First-principles data

When CaMg2Al2N4 (space group Cm) is calculated with r²SCAN, the powder d_eff is 4.56 pm/V, the max. d_SHG (all polarizations parallel) is 7.91 pm/V and the Miller's delta is 0.085 pm/V.

When Y5AgSe8 (space group No. 216) is calculated with r2SCAN+rVV10, the Ag 4d electron count per atom (filled states) is 9.9, the mean energy of the filled silver 4d states measured from the valence band edge is -2.55 eV, the Y 4d electron count per atom (filled states) is 1.7, the Se 4p electron count per atom (filled states) is 4.8 and the mean energy of the filled selenium 4p states measured from the valence band edge is -1.91 eV.

We ran r2SCAN+rVV10 on ThTa6Cl18 (space group No. 148) and found that its closest Ta–Cl contact distance is 2.45 Å and its closest Th–Cl contact distance is 2.69 Å.

We ran SevenNet-0 (machine-learned potential) on a neutral La vacancy (next to 5 Ga and 2 Rh) in La4RhGa3 (space group Pmm2) (32-atom cell, from the pure elements) and found that its defect formation energy is 1.91 eV.

We ran r²SCAN on TaNbFe2 (space group P4/mmm) and found that its absolute value of the nuclear quadrupole coupling constant of niobium is 1.66 MHz, its highest Nb NQR frequency is 0.276 MHz, its Vzz(Fe) is 0.05 ×10²¹ V/m² and its Fe quadrupolar asymmetry parameter ηQ is 0.00.

When spinel ZnCo2S4 is calculated with r2SCAN shifted to the HSE06 gap, the direct-transition absorption coefficient α(589 nm) is 0.00 per μm and the maximum theoretical PV efficiency for a 0.5-micrometer-thick absorber (direct absorption only) is 8.0 %.

When LaY2Pd2AgIn3 (space group No. 38) is calculated with r²SCAN, the maximum ρλ over the transport axes is 36.7 ×10⁻¹⁶ Ω m².

We ran r2SCAN + SOC on FePd4Cu (space group No. 65) and found that its Cu orbital moment for magnetization along the a axis is 0.006 Bohr magnetons and its orbital moment per Cu atom (M ∥ c) is 0.005 Bohr magnetons.

We ran r²SCAN on Mg3Zn3S2Se4 (space group No. 8) (uniaxial strain ∥ [010]: -1%) and found that its lowest zone-centre optic mode frequency (negative when imaginary) is 53.31 cm-1.

We ran r²SCAN on CaPt2Ga2 (space group No. 139) and found that its reflectance dip wavelength is 580 nm and its R at the reflectance dip is 58 %.

We ran r²SCAN on Pd6AgAu5 (space group No. 10) and found that its Pd 4d electron count per atom (filled states) is 9.4, its barycentre of the filled part of the Pd 4d band referenced to the Fermi energy is -2.01 eV, its Ag 4d electron count per atom (filled states) is 9.8, its barycentre of the filled part of the Ag 4d band referenced to the Fermi energy is -4.18 eV, its Au 5d electron count per atom (filled states) is 9.7 and its barycentre of the filled part of the Au 5d band referenced to the Fermi energy is -3.99 eV.

We ran r2SCAN+rVV10 on Fm-3m BaF2(110) on Pnnm PtO2(110), fit 3 and found that its interface separation energy is 0.846 J/m2, its d_min (film–substrate) is 2.01 Å and its interfacial dipole energy is -2.73 eV.